First-principles data

formula, symmetry, functional, largest local spin moment inside an integration sphere [Bohr magnetons]
MgCoNiGa, F-43m, r²SCAN, 1.30